Computed values

[r2SCAN+rVV10] TiBa₂S₄ in Pnma, #62: electric field gradient Vzz at Ti = -1.72 ×10²¹ V/m², η of the EFG at Ti = 0.12, magnitude of CQ(Ti) = 10.3 MHz, frequency of the uppermost Ti NQR line = 2.20 MHz
[DFT-r2SCAN] Zn₂La₃Si₄ in C2/m, #12: density of states at the Fermi level = 0.34 per eV per atom
[r2SCAN+rVV10] MnFeTe2 in P-4m2 (remark: has imaginary modes): minimum phonon frequency (negative if imaginary) = -22 1/cm, upper limit of the phonon spectrum = 248 1/cm, highest long-wavelength LO phonon frequency ωLO = 248 1/cm
[DFT-r2SCAN] Sr6Au2N3Cl in P-3m1: ab-plane hole mass = 13 m₀